Calculated properties

Within spin-polarised G₀W₀@r²SCAN, spinel Rh2CoO4 (start: r²SCAN) is found to have an energy separation from the CBM up to the lowest empty d state in one-shot GW on r2SCAN of 0.00 eV.